Compound	Symmetry	Theory	Result
Ba3CoSb2O9	P-3m1	r2SCAN+U	G-modulus 81.0 GPa; elastic modulus 204 GPa; Poisson's coefficient ν 0.26; mass per unit volume 6.93 g/cm^3; bulk modulus 140 GPa; universal anisotropy index A^U 0.26
Cu2GaAlO4	R-3m	r²SCAN	G-modulus 76 GPa; elastic modulus 200 GPa